Computed values

## tetragonal Au1 Sr2 [I4/mcm, no. 140]
r2SCAN meta-GGA results
phonon-limited resistivity at 300 K: 29.2 μΩ cm

## tetragonal Al1 Pt2 Sr1 Ti1 [I-4m2, no. 119]
r2SCAN meta-GGA results
quadrupole coupling size (Ti): 11.2 MHz
highest NQR line (Ti): 2.40 MHz
field gradient Vzz (Al): 0.73 ×10²¹ V/m²
field gradient's asymmetry (Al): 0.00
quadrupole coupling size (Al): 2.59 MHz
highest NQR line (Al): 0.778 MHz

## monoclinic C$_{12}$H$_{14}$CuN$_{4}$O$_{5}$ [C2, no. 5]
r²SCAN+rVV10 results
mean field temperature: 6.4 K
Curie Weiss temperature: -6.1 K
magnon bandwidth: 3.4 meV
fastest magnon speed: 3.3 km/s
slowest magnon speed: 0.28 km/s

## hexagonal P1 Rb1 Zn1 [P-6m2, no. 187], Se dopant on a P site, 1 out of 12
PBEsol+D3(BJ) results
remark: doubtful: it includes the strain energy of another functional's geometry
substitution energy: -0.28 eV

## monoclinic Ir2 O4 Sr1 [P2$_{1}$/m, no. 11]
HSE06 hybrid DFT results
theoretical band gap: 3.20 eV

## tetragonal F6 Li2 Ti1 [P4$_{2}$/mnm, no. 136]
r2SCAN meta-GGA results
electron density of states mass: 33 m_e
effective density of conduction states at 300 K: 4.8e+21 per cm³
distance to the next conduction band: 0.00 eV
hole mass: 4.2 m_e
hole density of states mass: 3.9 m_e
effective density of valence states at 300 K: 1.9e+20 per cm³

## rhombohedral GeTe(11-20)/zinc-blende AlSb(110) interface
r²SCAN+rVV10 results
work of separation: 0.95 J/m²
shortest distance across: 2.68 Å
interface dipole: 0.03 eV

## orthorhombic Co1 Zn6 [Cmmm, no. 65]
r2SCAN meta-GGA results
electrons per atom (filled shells, Co 3d): 8.2
band centre from the Fermi level (filled shells, Co 3d): -1.82 eV
electrons per atom (filled shells, Zn 3d): 10
band centre from the Fermi level (filled shells, Zn 3d): -7.65 eV

## rhombohedral Bi2 H1 Hf1 [R3m, no. 160]
optB86b-vdW results
formation energy: -0.27 eV per atom

## tetragonal Ge1 Mg4 Rh5 [P4/mmm, no. 123]
r2SCAN meta-GGA results
states at the Fermi level: 0.33 per eV per atom

## orthorhombic Al3 Si1 Y2 [Pmm2, no. 25]
r2SCAN meta-GGA results
elastic constant (C44): 65.6 GPa
elastic constant (C55): 64.0 GPa
elastic constant (C66): 65.5 GPa

## rhombohedral Br8 Cs6 Zn1 [R-3, no. 148]
r²SCAN+rVV10 results
electron effective mass: 0.68 electron masses